Calculated properties

We ran HSE06 on KPbTbBr₆ in P3̄1c, No. 163 (remark: 4f levels left out) and found that its calculated Eg is 5.01 eV.
We ran r2SCAN on pyrite-type ruthenium ditelluride (calculated at 300 K) and found that its median phonon MFP for thermal transport is 59 nm, its median speed of heat-carrying phonons is 2.5 km s⁻¹ and its median phonon lifetime (heat-carrying modes) is 24 ps.
We ran r2SCAN+rVV10 on K₃BS₃ in P2₁/c, No. 14 and found that its elastic constant C11 is 33.0 GPa, its elastic constant C12 is 19.6 GPa, its elastic constant C13 is 11.3 GPa, its elastic constant C22 is 45.6 GPa, its elastic constant C23 is 13.2 GPa and its elastic constant C33 is 35.3 GPa.
We ran r2SCAN on W₂OsAl₂ in I4/mmm, No. 139 and found that its average volume per atom is 14.8 Å³/atom.
When Rb₅YO₄ in Pmmn, No. 59 is calculated with HSE06, the calculated lowest direct bandgap is 3.17 eV and the bandgap calculated with spin–orbit coupling (SOC) is 3.17 eV.
We ran HSE06 on Ge7SiO16 in Cmmm and found that its magnetic moment per atom is 0.00 μB per atom.
We ran r2SCAN+rVV10 on AgMn2GeTe4 in I-42m (at 300 K) and found that its single-grain lattice thermal conductivity κl (a axis, 100 nm grain) is 1.1 W/m·K, its lattice thermal conductivity along the b axis within a single 100 nm grain is 1.1 W/m·K and its lattice contribution to the thermal conductivity along c within one grain of size 100 nm is 0.94 W/m·K.
We ran r2SCAN+rVV10 on CsSbS₆ in P2₁/c, No. 14 and found that its average QTAIM charge of Cs is 0.84 e, its average QTAIM charge of Sb is 1.22 e and its average QTAIM charge of S is -0.34 e.
When RbMn2PuBr8 in P-3 is calculated with r2SCAN+U, the principal EFG component Vzz at the Rb site is 1.65 ×10²¹ V/m², the (Vxx − Vyy)/Vzz at the Rb site is 0.01, the magnitude of e²qQ/h at the Rb site is 5.31 MHz, the highest zero-field quadrupole resonance frequency of the Rb nuclei is 2.66 MHz, the principal EFG component Vzz at the Mn site is -3.47 ×10²¹ V/m² and the (Vxx − Vyy)/Vzz at the Mn site is 0.03.
When holes in Li₂CdSn in F4̄3m, No. 216 is calculated with r2SCAN with spin–orbit coupling (remark: The undoped crystal's own electrons and holes change the coefficient by 10 μV/K or more up to 10²⁰ per cm³ at 300 K, up to 10²⁰ at 600 K and up to 10²⁰ at 900 K, and the second set's often at heavier doping and lower temperature too. Those values hang on the overlap, and on giving electrons and holes the same relaxation time. r2SCAN can close a real gap. HSE06 gives these bands no gap), the S at carrier concentration 1e+18 cm⁻³ and T = 900 K is 27 uV/K, the S at carrier concentration 1e+19 cm⁻³ and T = 900 K is 30 uV/K, the S at carrier concentration 1e+20 cm⁻³ and T = 900 K is 58 uV/K and the S at carrier concentration 1e+21 cm⁻³ and T = 900 K is 54 uV/K.
We ran r2SCAN+U with spin–orbit coupling on holes in La4NiO8 in Cmmm (remark: The undoped crystal's own electrons and holes change the coefficient by 10 μV/K or more up to 10¹⁹ per cm³ at 900 K, and the second set's often at heavier doping and lower temperature too. Those values hang on the gap, and on giving electrons and holes the same relaxation time. HSE06 gives these bands a gap of 2.18 eV) and found that its S at carrier concentration 1e+18 cm⁻³ and T = 900 K is 254 uV/K, its S at carrier concentration 1e+19 cm⁻³ and T = 900 K is 589 uV/K, its S at carrier concentration 1e+20 cm⁻³ and T = 900 K is 424 uV/K and its S at carrier concentration 1e+21 cm⁻³ and T = 900 K is 224 uV/K.
We ran r2SCAN with spin–orbit coupling on dhcp Co in P63/mmc and found that its net spin magnetization is 1.96 T. When Co (hexagonal, P63/mmc) is measured, the saturation magnetisation is 1.759 T.